cubic AgBr in F-43m, No. 216 by DFT (LDA) → volume of the conventional unit cell 223.4 Å³, number of atoms in the cell 8
ZrNi2Al5 in I4/mmm by DFT-r2SCAN → conventional cell volume 231.0 Å³, number of formula units Z 2
tetragonal MnPtCoNi5 in P4/mmm, No. 123 by DFT-r2SCAN → cell volume (8 atoms) 92.80 Å³
bcc Fe in Im-3m by DFT-r2SCAN → cell volume 23.39 Å³, number of atoms in the cell 2, volume per atom 11.70 Å³
orthorhombic TiCuGa2 in Cmcm, No. 63 by DFT-HSE06 → unit-cell volume (16 atoms) 237.7 Å³
Rb2CaCl2Br2 in I4/mmm by SevenNet-l3i5 (machine-learned potential) → cell volume 512.4 Å³, number of atoms in the cell 14
tetragonal Hf2Zr3O10 in I4/mmm, No. 139 by DFT-r2SCAN → unit cell volume 327.0 Å³, number of formula units Z 2
tetragonal Mg2Ir5AlP2 in P4/mbm, No. 127 by DFT-r2SCAN → unit cell volume (20 atoms) 290.8 Å³
β-PbO in Pbcm by DFT (LDA) → unit cell volume (8 atoms) 145.6 Å³
monoclinic Hf2ZrTiS8 in C2/m, No. 12 by MACE-MPA-0+D3(BJ) (machine-learned potential) → unit-cell volume 505.5 Å³, number of formula units Z 2
monoclinic CuCrF5 in C2/c, No. 15 by r²SCAN+U → unit cell volume 338.5 Å³, number of formula units Z 4, volume per atom 12.09 Å³
triclinic (AsHCl2)(PHCl2) in P1, No. 1 by r²SCAN+D4 → unit cell volume (Z = 1) 192.3 Å³
tetragonal AgTaO3 in P4/mbm, No. 127 by r²SCANh → unit cell volume (10 atoms) 120.8 Å³
trigonal ZrPd2P2 in P-3m1, No. 164 by PET-OMat-S (machine-learned potential) → volume of the conventional unit cell 83.82 Å³, number of formula units Z 1
Rb2PdO2 in Immm by DFT-r2SCAN → volume of the unit cell (10 atoms) 178.9 Å³
monoclinic Cs2Hg2Te3 in C2/m, No. 12 by PET-OMAD-S (machine-learned potential) (remark: doubtful: it relaxed to a cell whose proportions differ from the given one's by over 8%) → unit cell volume 569.9 Å³, number of atoms in the cell 14